HSE06 run on CaMn2As2 (P-3m1) (remark: not the ground state) finished: cell volume V = 115.0 Å³, number of formula units Z = 1, volume per atom = 23.01 Å³
PET-OMat-S (machine-learned potential) run on HfZrC2 (P63/mmc, hexagonal) finished: cell volume V (8 atoms) = 102.5 Å³